Calculated properties

## Li4Be3(PO4)3I in P-43n, No. 218
r2SCAN meta-GGA results
absolute value of the nuclear quadrupole coupling constant of beryllium: 0.087 MHz
highest nuclear quadrupole resonance frequency of beryllium: 0.043 MHz
Vzz(P): -0.049 ×10²¹ V/m²
electric field gradient asymmetry η at the phosphorus nucleus: 0.00
Vzz(O): 9.43 ×10²¹ V/m²
electric field gradient asymmetry η at the oxygen nucleus: 0.33

## SrSnSe2 in P4/nmm
optB86b-vdW results
crystallographic density Dx: 5.22 g/cm3

## Sc3Ru3BP2 in P-62m
r2SCAN meta-GGA results
ε1 at 633 nm: 13
imaginary part of the dielectric constant at a wavelength of 633 nm: 28

## β-CoB4O7
r²SCAN+U results
shear modulus: 135 GPa
elastic modulus: 341 GPa
Poisson's ratio (μ): 0.26
crystallographic density Dx: 3.91 g/cm3
bulk modulus (K): 232 GPa
universal anisotropy: 0.11

## Mg-Ag-Zn compound MgAg2Zn2 in P4/mbm, No. 127
r2SCAN meta-GGA results
Ag 4d partial density of states at the Fermi level per eV per Ag atom: 0.026
Zn 3d partial density of states at the Fermi level per eV per Zn atom: 0.003

## paraelectric PbBi2Nb2O9
r2SCAN meta-GGA results
lead 6s occupation number per atom: 1.9
occupied Pb 6s band centre relative to the VBM: -5.53 eV
lead 6p occupation number per atom: 0.8
occupied Pb 6p band centre relative to the VBM: -3.54 eV
bismuth 6s occupation number per atom: 1.8
occupied Bi 6s band centre relative to the VBM: -9.31 eV

## Ni-Au-Al compound Ni2AuAl in P4/mmm, No. 123, lattice parameters set to Ni2AuGa values
OFR2 results
net magnetization: 0.00 μB/atom

## zirconium tantalum carbide (ZrTa3C4) in I4/mmm, No. 139, isolated S impurity
r2SCAN meta-GGA results
ΔH_sol(S on C site): 0.39 eV
enthalpy of solution of S substituting for C at the solubility limit: 2.53 eV
relaxation volume of S on the C site: 10.8 Å3

## lithiowodginite (LiTa3O8), vacancy on the O sublattice (VO), Wyckoff site 8f, x = 0.15, y = 0.05, z = 0.06
r²SCAN with HSE06 band edges results
remark: further charges may be stable
zero-phonon line for hole capture in charge state +1: 3.76 eV
lattice relaxation energy for hole capture by the +1 charge state: 1.41 eV
mean phonon energy Eph for capture of a hole by the +1 charge state: 59 meV
lower-bound estimate of the Huang–Rhys parameter S for hole trapping in charge state +1: 24.1
classical hole capture barrier from the configuration coordinate diagram (initial charge +1): 0.97 eV
Eem (radiative h⁺ capture, initial charge +1): 2.34 eV

## Ca3Ir2As3 in Cmcm
r2SCAN meta-GGA results
interband ε2 at 0.5 eV: 43
interband ε2 at 0.75 eV: 32
interband ε2 at 1 eV: 17
interband ε2 at 1.25 eV: 12
interband ε2 at 1.5 eV: 14
interband ε2 at 2 eV: 11

## Be-Pd compound BePd2 in I4/mmm, No. 139
r2SCAN meta-GGA results
ρ0λ within the basal plane: 8.872 10⁻¹⁶ Ω m²
c-axis resistivity–mean free path product: 10.05 10⁻¹⁶ Ω m²

## strontium manganese nitride (Sr6MnN5) in P6_3/mcm, No. 193, temp. 300 K
r2SCAN meta-GGA results
3rd-order/2nd-order force ratio in percent for thermal displacements with classical statistics: 18
percent of heat-carrying phonon scattering due to four-phonon processes: 8
percentage contribution of tunneling to thermal conductivity: 13

## PdSe2O5 in C2/c, at 600 K
r²SCAN+rVV10 results
cutoff frequency for 50% of the phonon heat transport in 100 nm grains: 48 cm⁻¹
cutoff frequency for 90% of the phonon heat transport in 100 nm grains: 264 cm⁻¹

## Fm-3m BaS(100)/F-43m YNiBi(100)
r²SCAN+rVV10 results
work of separation: 1.32 J/m²
shortest nearest-neighbour distance across the interface: 2.46 angstrom
interfacial dipole: -1.79 eV

## silver vanadium bromide (AgVBr4) in C2/c, No. 15
r²SCAN+U+rVV10 results
net magnetization: 0.33 μB/atom

## ScMg3Ag2 in Pmc21
r2SCAN meta-GGA results
Bader partial charge averaged over Sc sites: 1.39 e
Bader partial charge averaged over Mg sites: 1.41 e
Bader partial charge averaged over Ag sites: -2.81 e